Simulation summary

formula & symmetry & system & method & result \\
\hline
BaIrSbO6 & P312 & - & r2SCAN & field gradient Vzz (Ba) -9.01 ×10²¹ V/m²; field gradient's asymmetry (Ba) 0.00; quadrupole coupling size (Ba) 51.4 MHz; highest NQR line (Ba) 25.7 MHz; field gradient Vzz (Sb) 5.87 ×10²¹ V/m²; field gradient's asymmetry (Sb) 0.00 \\
ordered W$_{0.75}$Mo$_{0.25}$Se$_{2}$ & P$\bar{6}$m2 & - & r2SCAN+rVV10 & bulk over shear modulus 1.39; longitudinal sound speed 3.44 km/s; transverse sound speed 2.08 km/s; mean sound speed 2.30 km/s; Debye temperature 250 K; minimum lattice thermal conductivity 0.56 W/(m K) \\
lithium orthoborate & P2$_{1}$/c & B vacancy, under the most favorable growth conditions for the defect & r2SCAN with HSE06 band edges & formation energy with Fermi level at valence band top (charge +2) 0.75 eV; formation energy with Fermi level at valence band top (charge +1) 1.10 eV; formation energy with Fermi level at valence band top (charge 0) 3.22 eV; formation energy with Fermi level at valence band top (charge -1) 5.94 eV; formation energy with Fermi level at valence band top (charge -2) 9.57 eV; formation energy with Fermi level at valence band top (charge -3) 13.57 eV \\
CuMg$_{14}$AlO$_{16}$ & Pmmm & - & r2SCAN & highest polar longitudinal frequency 775 cm-1 \\
Ti$_{2}$CrIr$_{2}$PdAl$_{2}$ & P$\bar{4}$m2 & - & r2SCAN + spin-orbit coupling & spin magnetisation 0.12 T \\
NaEuB$_{12}$ & Fm$\bar{3}$m & - & r2SCAN & interband ε2 (0.5 eV) 64; interband ε2 (0.75 eV) 20; interband ε2 (1 eV) 4.6; interband ε2 (1.25 eV) 3.2; interband ε2 (1.5 eV) 2.4; interband ε2 (2 eV) 1.6 \\
Ca$_{2}$Ni$_{3}$Si$_{2}$(001) surface & Pmma & - & the study of adsorption in HSE06 (starting from r2SCAN's structures) & adsorption energy of H by HSE06 -0.72 eV; adsorption energy of CO by HSE06 -0.94 eV; adsorption energy of H less that of CO by HSE06 0.22 eV \\
ScSeH & P$\bar{6}$m2 & - & PET-OMat-S (machine-learned potential) & elastic constant C44 66.70 GPa; Poisson's ratio (Hill average) 0.173; longitudinal speed of sound in a polycrystal 5.888 km/s; transverse speed of sound in a polycrystal 3.703 km/s; elastic Debye temperature 503.4 K \\
Mg3CuSn & Pmma & - & r2SCAN & states at the Fermi level 0.33 per eV per atom \\
Sr$_{6}$CaSn(BO$_{3}$)$_{6}$(10$\bar{1}$1) surface & R$\bar{3}$ & terminated by O over B, from the bulk band edges & r2SCAN & surface ionization energy 6.72 eV \\
heidornite (Na$_{2}$Ca$_{3}$B$_{5}$O$_{8}$(SO$_{4}$)$_{2}$(OH)$_{2}$Cl) & - & temperature: 300 K & r2SCAN & lattice thermal conductivity within one 100 nm grain (b) 1.2 W/(m K); lattice thermal conductivity within one 100 nm grain (c) 0.99 W/(m K) \\
MnNiGa2 & P4/mmm & - & r2SCAN & magnetic moment 0.00 μB/atom \\